Computed values

Calculations on Ag3CrO4F in P-43m, no. 215 with DFT (r2SCAN) yield a wavenumber of the highest-lying longitudinal polar phonon of 919 cm⁻¹. With DFT (r2SCAN), we obtain for thulium pentaphosphide (TmP5) in P21/m, no. 11 a wavenumber of the highest-lying longitudinal polar phonon of 487 cm⁻¹. With DFT (r2SCAN), we obtain for PrZnSbO in P4/nmm, no. 129 a wavenumber of the highest-lying longitudinal polar phonon of 504 cm⁻¹. Calculations on CuHg2AlTe4 in Pmn21 with r²SCAN and r²SCAN+rVV10 yield a wavenumber of the highest-lying longitudinal polar phonon of 316 cm⁻¹. Calculations on Na2MgSiO4 in Pc, no. 7 with DFT (r2SCAN) yield a wavenumber of the highest-lying longitudinal polar phonon of 996 cm⁻¹. Calculations on BiScTeO6 in P-31c, no. 163 with DFT (r2SCAN) yield a wavenumber of the highest-lying longitudinal polar phonon of 713 cm⁻¹. Calculations on ZnBeTe2 in P-4m2, no. 115 with r²SCAN and r²SCAN+rVV10 yield a wavenumber of the highest-lying longitudinal polar phonon of 484 cm⁻¹. Calculations on KZnBe3F9 in P-6c2 with DFT (r2SCAN) yield a wavenumber of the highest-lying longitudinal polar phonon of 986 cm⁻¹.